Simulation summary

At the r²SCAN+D3(BJ) level, HfNb3S8 in C2/m shows a unit cell volume (24 atoms) of 479.9 Å³.
According to PBE+U, Eu2Ru3Ge2Si3 in Ibam has a unit cell volume of 713.6 Å³, a number of formula units Z of 4 and a volume per atom of 17.84 Å³.
At the r²SCAN level, Ba3CrO6 in Cmc21 shows a cell volume V (40 atoms) of 807.6 Å³.
According to PBE+D3, Li4CSe6O in P31m has a unit cell volume (12 atoms) of 220.8 Å³ and a volume per atom of 18.40 Å³.
According to r²SCAN+rVV10, TaS8 in P1 has a unit cell volume of 452.5 Å³ and a number of formula units Z of 2.
At the HISS level, MgZr2N in C2/m (remark: doubtful) shows a cell volume of 142.6 Å³ and a number of formula units Z of 2.
At the PBE level, MgC2 in I4/mmm shows a cell volume of 74.68 Å³, a number of atoms in the cell of 6 and a volume per atom of 12.45 Å³.
At the r²SCAN level, BaSc4Ti22Tc24 in P4/mmm shows a cell volume V (51 atoms) of 846.6 Å³.
At the HSE06 level, Mn8Ge in I4/mmm shows a cell volume V (Z = 2) of 191.4 Å³.
According to PBEsol, TaNiSi in R-3m has a cell volume V (hexagonal axes) of 267.5 Å³ and a number of atoms in the cell of 18.
At the PBE+D3(BJ) level, In3AlGa2P3As3 in P31m shows a volume of the unit cell of 289.7 Å³, a number of atoms in the cell of 12 and a volume per atom of 24.14 Å³.
At the r²SCAN level, In4Ga2AsSb5 in P3m1 shows a unit cell volume of 383.6 Å³ and a number of atoms in the cell of 12.